CrCoO3 [R-3] | SOGGA | unit cell volume (hexagonal axes): 264.9 Å³ | number of formula units Z: 6
NiZnO2 [R-3m] | r²SCAN+U | unit cell volume (hexagonal axes, 12 atoms): 113.4 Å³
Pd [Fm-3m] | PBE | unit cell volume: 61.92 Å³ | number of atoms in the cell: 4
chalcopyrite SnZnP2 | HSE06 | unit cell volume: 363.9 Å³ | number of atoms in the cell: 16 | volume per atom: 22.75 Å³
zincblende BAs | r2SCAN | unit cell volume (Z = 4): 109.5 Å³
AlAuZr4N2 [P-6m2] | r2SCAN | unit cell volume: 131.7 Å³ | number of atoms in the cell: 8
Cu2Ni9Fe [P4/mmm] | PBEsol | unit cell volume (12 atoms): 126.9 Å³ | volume per atom: 10.58 Å³
RhW [Pmma] | WC | unit cell volume: 58.41 Å³ | number of formula units Z: 2
HfTiP [P-62m] | r2SCAN | unit cell volume: 143.6 Å³ | number of formula units Z: 3 | volume per atom: 15.96 Å³
Zn16Ta [Cmcm] | r2SCAN | unit cell volume: 982.6 Å³ | number of atoms in the cell: 68
Pd3Ti [I4/mmm] | PBEsol | unit cell volume (8 atoms): 116.3 Å³
Ta2KRbO6 [Fm-3m] | r2SCAN | unit cell volume: 516.4 Å³ | number of formula units Z: 4